First-principles data

We ran r²SCAN on TaRuAs [Pnma] and found that its elastic stiffness C11 is 351 GPa, its elastic stiffness C12 is 216 GPa, its elastic stiffness C13 is 169 GPa, its elastic stiffness C22 is 325 GPa, its elastic stiffness C23 is 198 GPa and its elastic stiffness C33 is 425 GPa.
When Ba8Sr [Cmcm, orthorhombic] is calculated with r²SCAN, the elastic stiffness C44 is 6.0 GPa, the elastic stiffness C55 is 6.0 GPa and the elastic stiffness C66 is 5.1 GPa.
We ran r2SCAN+rVV10 on BiIn4SnS8 [R3m, rhombohedral] (remark: elastically unstable) and found that its elastic stiffness C11 is 71.9 GPa, its elastic stiffness C12 is 47.5 GPa, its elastic stiffness C13 is 40.9 GPa, its elastic stiffness C33 is 66.9 GPa, its elastic stiffness C44 is -5.1 GPa and its elastic stiffness C14 is -4.2 GPa.
We ran r²SCAN on Rb2Pd(NO2)2Cl2 [Cmce] and found that its elastic stiffness C44 is 8.9 GPa, its elastic stiffness C55 is 7.9 GPa and its elastic stiffness C66 is 6.2 GPa.
We ran r²SCAN on CaIr2GeSi [I4mm, tetragonal] and found that its elastic stiffness C11 is 282 GPa, its elastic stiffness C12 is 106 GPa, its elastic stiffness C13 is 74.8 GPa, its elastic stiffness C33 is 210 GPa, its elastic stiffness C44 is 75.9 GPa and its elastic stiffness C66 is 124 GPa.
We ran r²SCAN on PrFe4B4 [P42/n, tetragonal] and found that its elastic stiffness C11 is 297 GPa, its elastic stiffness C12 is 115 GPa, its elastic stiffness C13 is 49.0 GPa, its elastic stiffness C33 is 385 GPa, its elastic stiffness C44 is 98.7 GPa and its elastic stiffness C66 is 111 GPa.
We ran r²SCAN on Fe4Zn [Fmmm, orthorhombic] and found that its elastic stiffness C11 is 181 GPa, its elastic stiffness C12 is 135 GPa, its elastic stiffness C13 is 134 GPa, its elastic stiffness C22 is 255 GPa, its elastic stiffness C23 is 65.9 GPa and its elastic stiffness C33 is 261 GPa.
We ran r2SCAN+U on Ca2ScMoO6 [P21/c, monoclinic] and found that its elastic stiffness C11 is 261 GPa, its elastic stiffness C12 is 130 GPa, its elastic stiffness C13 is 97.4 GPa, its elastic stiffness C22 is 275 GPa, its elastic stiffness C23 is 96.6 GPa and its elastic stiffness C33 is 294 GPa.
We ran r2SCAN+rVV10 on SnGe2Se6 [C2/c, monoclinic] and found that its elastic stiffness C46 is 4.8 GPa.
We ran r²SCAN on VPd2Cu2 [C2/m, monoclinic] and found that its elastic stiffness C46 is 6.2 GPa.
When InNb6Te3Se5 [P-6, hexagonal] is calculated with r²SCAN, the elastic stiffness C11 is 124 GPa, the elastic stiffness C12 is 46.9 GPa, the elastic stiffness C13 is 52.6 GPa, the elastic stiffness C33 is 171 GPa and the elastic stiffness C44 is 57.1 GPa.
We ran r²SCAN on Pd6Cu2Ga [Fmmm, orthorhombic] and found that its elastic stiffness C44 is 94.3 GPa, its elastic stiffness C55 is 50.8 GPa and its elastic stiffness C66 is 92.0 GPa.
We ran r2SCAN+U on La2CrO5 [Pnma, orthorhombic] and found that its elastic stiffness C44 is 60.4 GPa, its elastic stiffness C55 is 50.9 GPa and its elastic stiffness C66 is 62.0 GPa.
When NbVO4 [P21/c, monoclinic] is calculated with r2SCAN+U, the elastic stiffness C11 is 313 GPa, the elastic stiffness C12 is 180 GPa, the elastic stiffness C13 is 156 GPa, the elastic stiffness C22 is 283 GPa, the elastic stiffness C23 is 170 GPa and the elastic stiffness C33 is 358 GPa.
When MgH4C4O6 [I222] is calculated with r²SCAN, the elastic stiffness C11 is 56.7 GPa, the elastic stiffness C12 is 33.0 GPa, the elastic stiffness C13 is 28.7 GPa, the elastic stiffness C22 is 116 GPa, the elastic stiffness C23 is 34.2 GPa and the elastic stiffness C33 is 103 GPa.
When Fe2RhPt6 [C2/m] is calculated with r²SCAN, the elastic stiffness C44 is 124 GPa, the elastic stiffness C55 is 81.5 GPa, the elastic stiffness C66 is 122 GPa, the elastic stiffness C15 is 23.1 GPa, the elastic stiffness C25 is 4.9 GPa and the elastic stiffness C35 is -26.8 GPa.
When LaYAg2Bi4 [P4mm] is calculated with r2SCAN+rVV10, the elastic stiffness C11 is 107 GPa, the elastic stiffness C12 is 52.4 GPa, the elastic stiffness C13 is 50.6 GPa, the elastic stiffness C33 is 71.2 GPa, the elastic stiffness C44 is 28.8 GPa and the elastic stiffness C66 is 45.9 GPa.
When BiHfGe2O8 [I-4m2, tetragonal] is calculated with r²SCAN, the elastic stiffness C11 is 316 GPa, the elastic stiffness C12 is 66.5 GPa, the elastic stiffness C13 is 126 GPa, the elastic stiffness C33 is 389 GPa, the elastic stiffness C44 is 75.9 GPa and the elastic stiffness C66 is 31.4 GPa.
When SrCa4P8 [C2/m] is calculated with r²SCAN, the elastic stiffness C11 is 112 GPa, the elastic stiffness C12 is 26.4 GPa, the elastic stiffness C13 is 30.0 GPa, the elastic stiffness C22 is 109 GPa, the elastic stiffness C23 is 24.7 GPa and the elastic stiffness C33 is 107 GPa.
When K2AgI3 [Pnma] is calculated with r2SCAN+rVV10, the elastic stiffness C11 is 21.6 GPa, the elastic stiffness C12 is 13.2 GPa, the elastic stiffness C13 is 12.5 GPa, the elastic stiffness C22 is 25.7 GPa, the elastic stiffness C23 is 10.6 GPa and the elastic stiffness C33 is 25.0 GPa.
When Sc2GaAl3 [Pmm2, orthorhombic] is calculated with r²SCAN, the elastic stiffness C11 is 138 GPa, the elastic stiffness C12 is 49.6 GPa, the elastic stiffness C13 is 47.7 GPa, the elastic stiffness C22 is 196 GPa, the elastic stiffness C23 is 52.7 GPa and the elastic stiffness C33 is 196 GPa.
When NbVRhPt [Pmmm, orthorhombic] is calculated with r²SCAN, the elastic stiffness C44 is 135 GPa, the elastic stiffness C55 is 169 GPa and the elastic stiffness C66 is 132 GPa.
When TiTa3(PO4)6 [P1, triclinic] is calculated with r2SCAN+U, the elastic stiffness C24 is -17.9 GPa, the elastic stiffness C25 is -4.3 GPa, the elastic stiffness C26 is 1.2 GPa, the elastic stiffness C34 is 0.9 GPa, the elastic stiffness C35 is 0.2 GPa and the elastic stiffness C36 is -0.3 GPa.
We ran r2SCAN+rVV10 on C5H8N2O3 [P21, monoclinic] and found that its elastic stiffness C11 is 37.9 GPa, its elastic stiffness C12 is 13.6 GPa, its elastic stiffness C13 is 20.2 GPa, its elastic stiffness C22 is 40.8 GPa, its elastic stiffness C23 is 9.3 GPa and its elastic stiffness C33 is 26.5 GPa.
When Ba2Pd4AuGe3 [P-4m2, tetragonal] is calculated with r²SCAN, the elastic stiffness C11 is 117 GPa, the elastic stiffness C12 is 57.7 GPa, the elastic stiffness C13 is 81.6 GPa, the elastic stiffness C33 is 111 GPa, the elastic stiffness C44 is 25.9 GPa and the elastic stiffness C66 is 11.2 GPa.
We ran r²SCAN on HfRh5Al4 [P4/mmm, tetragonal] and found that its elastic stiffness C11 is 377 GPa, its elastic stiffness C12 is 106 GPa, its elastic stiffness C13 is 138 GPa, its elastic stiffness C33 is 368 GPa, its elastic stiffness C44 is 101 GPa and its elastic stiffness C66 is 97.6 GPa.
We ran r2SCAN+U on CuV6O15 [P1] and found that its elastic stiffness C44 is 41.6 GPa, its elastic stiffness C55 is 40.7 GPa, its elastic stiffness C66 is 45.5 GPa and its elastic stiffness C14 is -18.3 GPa.
We ran r2SCAN+rVV10 on BaRhSi [P4/nmm] and found that its elastic stiffness C11 is 114 GPa, its elastic stiffness C12 is 40.0 GPa, its elastic stiffness C13 is 14.3 GPa, its elastic stiffness C33 is 30.6 GPa, its elastic stiffness C44 is 8.9 GPa and its elastic stiffness C66 is 64.6 GPa.
When Mn2Pd8In [C2/m, monoclinic] is calculated with r²SCAN, the elastic stiffness C11 is 243 GPa, the elastic stiffness C12 is 133 GPa, the elastic stiffness C13 is 98.8 GPa, the elastic stiffness C22 is 203 GPa, the elastic stiffness C23 is 134 GPa and the elastic stiffness C33 is 244 GPa.
When Ta2PdSe4S2 [C2/m, monoclinic] is calculated with r2SCAN+rVV10, the elastic stiffness C46 is -2.5 GPa.
When Ti3VFe4 [P4/mmm, tetragonal] is calculated with r²SCAN, the elastic stiffness C11 is 219 GPa, the elastic stiffness C12 is 49.3 GPa, the elastic stiffness C13 is 53.8 GPa, the elastic stiffness C33 is 228 GPa, the elastic stiffness C44 is 66.8 GPa and the elastic stiffness C66 is 69.8 GPa.
We ran r²SCAN on PdAs2 [C2/c, monoclinic] and found that its elastic stiffness C46 is -20.7 GPa.